Within r2SCAN+rVV10, amorphous B49C24H17N10 at 2.634 g/cm³ (remark: a learned potential made the glass; the glass is under strong stress) is found to have a pressure of 18.4 GPa.